Calculated properties

Q: What does r²SCAN+rVV10 give for Sb2Se3(100)/CaMg2Sb2(0001)?
A: The work of separation (WoS) is 0.40 J/m², the shortest distance across the interface is 2.65 angstrom and the interface dipole barrier is 0.31 eV.

Q: What does r²SCAN+U give for Fe2ScVO6 [R3]?
A: The mass density is 4.79 g cm⁻³.

Q: What does r²SCAN+rVV10 give for triclinic C22H20B2F8N4 [P-1, #2]?
A: The effective hole mass 3° away from the [1−11] direction is 1.6 m_e, the effective hole mass 22° away from the [110] direction is 2.3 m_e and the effective hole mass 20° away from the [1−1−1] direction is 33 m_e.

Q: What does DFT-r2SCAN give for monoclinic ordered YGa1.5Al0.5 [Cm, #8]?
A: The theoretical band gap is 0.00 eV.

Q: What does r²SCAN with HSE06 band edges give for a hydrogen interstitial in orthorhombic IrSbS [Pbca, #61]?
A: The ZPL for capture of a valence-band hole (initial charge state -1) is 1.41 eV, the Franck–Condon shift for hole capture at charge -1 is 0.34 eV, the emission peak energy for radiative hole capture in charge state -1 is 1.07 eV and the emission FWHM at 300 K for hole capture in charge state -1 is 0.43 eV.

Task: estimate the DFT-HSE06 result for monoclinic ordered Ga0.25Al0.75P0.75As0.25 [Pm, #6].
Answer: V/N 21.0 Å3/atom

Q: What does r²SCAN+rVV10 give for Mn2SnTe4 [Pnma]?
A: The mean Bader charge on manganese atoms is 1.02 e, the mean Bader charge on tin atoms is 0.80 e and the mean Bader charge on tellurium atoms is -0.71 e.

Q: What does DFT-r2SCAN give for rhombohedral AlTlO2 [R32, #155]?
A: The V_zz(Tl) is -3.50 ×10²¹ V/m², the EFG asymmetry parameter η at the Tl site is 0.00, the V_zz(Al) is -0.17 ×10²¹ V/m², the EFG asymmetry parameter η at the Al site is 0.00, the magnitude of e²qQ/h at the Al site is 0.601 MHz and the highest Al NQR frequency is 0.180 MHz.

Q: What does strained cells' levels (r²SCAN, without spin-orbit coupling) give for tetragonal ordered Mg0.5Cd0.5GeAs2 [I-4, #82] (temperature: 900, bands: hse06, carriers: electrons, doping: 19)?
A: The deformation potential Ξ of the conduction band is 6.3 eV.

Q: What does r²SCAN with hybrid band edges give for amorphous Y0.6Al0.4O1.09N0.27 on 4H-SiC (remark: a learned potential made the glass; this method failed a lab check: barrier for electrons)?
A: The conduction band discontinuity (Y0.6Al0.4O1.09N0.27 relative to 4H-SiC) is 0.267 eV.

Q: What does r²SCAN + spin-orbit coupling give for holes in monoclinic Mg2TeO5 [C2/c, #15]?
A: The thermopower at 900 K for a doping level of 1e+18 cm⁻³ is 830 uV/K, the thermopower at 900 K for a doping level of 1e+19 cm⁻³ is 631 uV/K, the thermopower at 900 K for a doping level of 1e+20 cm⁻³ is 433 uV/K and the thermopower at 900 K for a doping level of 1e+21 cm⁻³ is 238 uV/K.

Q: What does WC give for cubic ZnPdRhAl [F-43m, #216]?
A: The electronic density of states near the Fermi level (within about 0.2 eV) is 0.434 states/eV per atom and the mean magnitude of the group velocity on the Fermi surface is 5.447 10⁵ m/s.

Task: estimate the DFT-HSE06 result for C4H4BrN2NaO3 [C2/c].
Answer: theoretical minimum vertical gap between the valence and conduction bands 4.47 eV and theoretical band gap in the presence of spin-orbit coupling 4.42 eV

Q: What does DFT-r2SCAN give for AmTaO2N [Ama2]?
A: The net spin moment is 0.00 μB per atom.

Q: What does DFT-r2SCAN give for orthorhombic PuMgCsF6 [Imma, #74]?
A: The hull distance is 49 meV/atom, the E_coh per atom is 4.97 eV atom⁻¹, the mass density is 5.63 g cm⁻³ and the ΔH_f (incl. SOC) is -3.746 eV atom⁻¹.

Q: What does r²SCAN+U give for triclinic AlFe4CoCs4Ge6O24 [P-1, #2] (remark: the magnetic order is undecided)?
A: The maximum on-site magnetic moment is 3.76 μB and the magnetisation μ_0M is 0.10 T.

Q: What does DFT-r2SCAN give for a cobalt-on-nickel substitution (site 1 of 3) in tetragonal Ni6Fe5Mn [P4/mmm, #123] (16.7% Co)?
A: The unit-cell parameter a is 2.638 angstrom, the cell length c is 19.85 angstrom, the average bond length at the dopant site (12 nearest neighbors) is 2.499 angstrom and the change in cell volume per atom is 1.452 %.

Task: estimate the r²SCAN+rVV10 result for a (10-2) slab of monoclinic MnSb2S4 (S termination above S, S and Sb, from the bulk band edges).
Answer: CBM depth below vacuum 4.18 eV

Q: What does DFT-r2SCAN give for TiTaNi4 [P4/mmm]?
A: The Ti–Ni nearest-neighbor distance is 2.54 angstrom and the Ta–Ni nearest-neighbor distance is 2.55 angstrom.

Task: estimate the DFT-r2SCAN result for monoclinic Al2PdAgTa2 [C2/m, #12] (on the lattice of Ta2CuPdAl2).
Answer: minimum optical phonon frequency ω_min at the Γ point (imaginary modes negative) 70.19 cm^-1

Q: What does DFT-r2SCAN give for SrGe2B2O8 [Pnma] (at 300 K)?
A: The phonon frequency below which 50% of the heat is carried is 54 cm^-1 and the phonon frequency below which 90% of the heat is carried is 197 cm^-1.

Task: estimate the DFT-r2SCAN result for AuIr5S8 [F-43m].
Answer: N(E_F) 0.40 per eV per atom

Task: estimate the r²SCAN+rVV10 result for monoclinic WO9Se3 [Cc, #9].
Answer: interlayer binding energy without relaxation of the isolated layer 39.8 meV Å⁻², interlayer d-spacing of the bulk 6.25 angstrom and minimum interlayer atom–atom distance 2.66 angstrom

Q: What does DFT-r2SCAN give for La6RuIr2Pt [R3]?
A: The La–Ru nearest-neighbor distance is 2.84 angstrom, the La–Ir nearest-neighbor distance is 2.90 angstrom and the La–Pt nearest-neighbor distance is 2.98 angstrom.

Q: What does DD-RSH-CAM give for Te vacancy in HgCdTe2 [P3m1] (site 1b at 1/3 2/3 0.87) (remark: further charges may be stable)?
A: The ε(2+/0) − E_v is 0.57 eV and the E_c − ε(2+/0) is 0.29 eV.

Q: What does DFT-r2SCAN give for triclinic Ge14Si15P3 [P1, #1]?
A: The 3p orbital population per P atom (occupied states) is 3.5 and the DOS-weighted average of E − E_F over occupied P 3p states is -5.39 eV.

Task: estimate the SOGGA11 result for orthorhombic Sn3PbSeS3 [Amm2, #38].
Answer: ΔH_f -0.38 eV atom⁻¹

Q: What does DFT-r2SCAN give for tetragonal PdZr2Sb3 [P-4m2, #115]?
A: The reflectance at 450 nm is 44 %, the reflectance at 550 nm is 44 %, the reflectance at 633 nm is 51 % and the reflectance at 650 nm is 54 %.

Task: estimate the r²SCAN + spin-orbit coupling result for monoclinic ZrCuAgTe3 [C2/m, #12] (remark: The undoped crystal's own electrons and holes change the coefficient by 10 μV/K or more up to 10¹⁸ per cm³ at 300 K, up to 10¹⁹ at 600 K and up to 10²⁰ at 900 K, and the second set's often at heavier doping and lower temperature too. Those values hang on the gap, and on giving electrons and holes the same relaxation time. r2SCAN usually makes a gap too narrow. HSE06 gives these bands a gap of 0.54 eV).
Answer: σ/τ (undoped, 300 K) 0.015 ×10¹⁸ per Ω m s, σ/τ (undoped, 600 K) 0.50 ×10¹⁸ per Ω m s and σ/τ (undoped, 900 K) 1.9 ×10¹⁸ per Ω m s

Q: What does r²SCAN+rVV10 give for C15 Bi2Rb?
A: The mean on-site interatomic force constant (IFC) for Rb is 26 N/m and the mean on-site interatomic force constant (IFC) for Bi is 42 N/m.

Q: What does DFT-r2SCAN give for rhombohedral CoCu7SrBa7O24 [R3m, #160]?
A: The magnetisation μ_0M is 0.13 T and the spin polarization P at the Fermi energy is -55 %.

Q: What does DFT-r2SCAN give for triclinic PtSi3P2 [P1, #1]?
A: The upper limit of the phonon spectrum is 525 cm^-1, the frequency of the highest longitudinal optical (LO) mode at the Γ point is 525 cm^-1, the ⟨ω_ph⟩ is 311 cm^-1, the equivalent Debye temperature for the first phonon frequency moment is 597 K, the widest phononic band gap is 15 cm^-1 and the zero-point energy is 57.9 meV/atom.